Computed values

According to DFT (r2SCAN), tetragonal Hf<sub>2</sub>GeAs<sub>3</sub> (No. 115) has a 11 component of the elastic stiffness tensor in Voigt notation of 211 GPa, a 12 component of the elastic stiffness tensor in Voigt notation of 88.5 GPa, a 13 component of the elastic stiffness tensor in Voigt notation of 60.6 GPa, a 33 component of the elastic stiffness tensor in Voigt notation of 245 GPa, a 44 component of the elastic stiffness tensor in Voigt notation of 27.9 GPa and a 66 component of the elastic stiffness tensor in Voigt notation of 115 GPa.

According to r²SCAN+rVV10, cubic Pd<sub>3</sub>Bi<sub>2</sub>S<sub>2</sub> (No. 199) has a current spin polarization P (majority minus minority) of 0.00 %, an RMS Fermi velocity v<sub>F</sub>,rms of 6.72 10⁵ m/s, a lowest Drude plasma frequency in any crystal direction of 3.45 eV, a product of bulk resistivity and electron mean free path of 28.9 10⁻¹⁶ Ω m², a ρλ along the best axis of 28.9 10⁻¹⁶ Ω m² and a product of bulk resistivity and mean free path along the least favourable axis of 28.9 10⁻¹⁶ Ω m².

At the DFT (r2SCAN) level, SrZnIrO5 (C2/c) (remark: without LO-TO splitting) shows a highest optical phonon frequency at Γ of 798 1/cm.

At the DFT (LDA) level, tetragonal NaBeP (No. 129) shows a minimum optical phonon frequency ω<sub>min</sub> at the Γ point (imaginary modes negative) of 157.5 1/cm.

According to DFT (r2SCAN), tetragonal Fe<sub>7</sub>Ge (No. 139) has a DOS at E<sub>F</sub> of 0.50 per eV per atom.

At the r²SCAN+rVV10 level, Cu3In (Fm-3m) shows a ΔH<sub>f</sub> of 0.0 eV per atom.

According to DFT (PBEsol), CsNaO (P4/nmm) (remark: without LO-TO splitting) has a highest optical phonon frequency at Γ of 321 1/cm.

According to DFT (r2SCAN), rhombohedral IrLiSe2 (R-3m, no. 166) (ε_biax = +3% in the (11-20) plane) has a minimum optical phonon frequency ω<sub>min</sub> at the Γ point (imaginary modes negative) of -77.05 1/cm.

At the DFT (PBEsol) level, tetragonal TiIrNiZn (No. 119) shows a minimum optical phonon frequency ω<sub>min</sub> at the Γ point (imaginary modes negative) of 157.8 1/cm, an ab-plane electron-phonon resistivity at 300 K of 49.37 micro-ohm cm, a phonon contribution to the c-axis resistivity at 300 K of 4.786 micro-ohm cm, an EPC constant λ of 0.212 and a 300 K electron mean free path of 9.977 nm.

According to DFT (r2SCAN), Sc3PtN (Pm-3m) has a first-neighbor distance r(Sc–N) of 2.17 Å and a first-neighbor distance r(Sc–Pt) of 3.07 Å.

According to DFT (r2SCAN), δ-SrSiO<sub>3</sub> (absolute temperature 300 K) has a lattice thermal conductivity of 2.4 W/m·K, a k<sub>L</sub> (no isotope scattering) of 2.4 W/m·K, a lattice thermal conductivity including grain-boundary scattering (100 nm grains) of 1.8 W/m·K, a lattice heat diffusivity of 1.2 mm²/s, a constant-volume heat capacity of 2.03 MJ/(m³ K) and a C<sub>v</sub>-weighted anharmonic phonon linewidth as % of frequency of 2.2.

At the HSE06+D3 level, chalcopyrite ZnSiSb<sub>2</sub> shows a volume per atom of 26 Å³/atom.